First-principles data

DFT (PBEsol) predicts that SrPb2F6 in Immm has a cell volume of 300.7 Å³, a number of formula units Z of 2 and a volume per atom of 16.70 Å³.
r2SCAN+rVV10 predicts that trigonal Sc9Tl3C2 in #164 has a unit-cell volume (14 atoms) of 277.3 Å³.
PET-MAD-S 1.6 (machine-learned potential) predicts that orthorhombic NiAl in #59 has a conventional cell volume (4 atoms) of 48.48 Å³ and a volume per atom of 12.12 Å³.
r2SCAN+U predicts that Ca5V3O13 in P-6 has a volume of the conventional unit cell of 590.1 Å³, a number of atoms in the cell of 42 and a volume per atom of 14.05 Å³.
DFT (PBEsol) gives monoclinic KSnH in #11 a conventional cell volume of 159.3 Å³ and a number of formula units Z of 2.
MS0 gives Sr2CoCuP2 in P-6m2 a unit cell volume (Z = 1) of 121.6 Å³.
r2SCAN+rVV10 gives monoclinic Na2PbCeBr8 in #10 a unit cell volume (Z = 1) of 399.0 Å³.
PET-MAD-S 1.6 (machine-learned potential) gives orthorhombic Hf2PbGeO8 in #65 a unit cell volume of 288.4 Å³, a number of atoms in the cell of 24 and a volume per atom of 12.02 Å³.
DFT (PBEsol) gives tetragonal Ag4AlSnSb2 in #115 a volume of the unit cell (8 atoms) of 162.6 Å³.
DFT (PBEsol) predicts that hexagonal TaSnSe2 in #187 has a volume of the unit cell of 91.35 Å³ and a number of formula units Z of 1.
r2SCAN meta-GGA predicts that monoclinic In2AlP2Sb in #8 has a volume of the conventional unit cell of 320.2 Å³ and a number of atoms in the cell of 12.
r2SCAN+D3 gives orthorhombic Br in #64 a unit cell volume of 250.4 Å³, a number of atoms in the cell of 8 and a volume per atom of 31.30 Å³.
r2SCAN meta-GGA gives YMg5 in P4/mmm a unit cell volume (Z = 1) of 145.0 Å³ and a volume per atom of 24.16 Å³.
r2SCAN meta-GGA predicts that triclinic Hg6Ge3Se11 in #1 has a cell volume of 572.6 Å³ and a number of formula units Z of 1.
r2SCAN meta-GGA gives trigonal RbK2GdV2O8 in #164 a unit cell volume (14 atoms) of 237.0 Å³.
PET-OMat-S (machine-learned potential) predicts that tetragonal LaRhGe3 in #107 has a unit cell volume (Z = 2) of 202.7 Å³.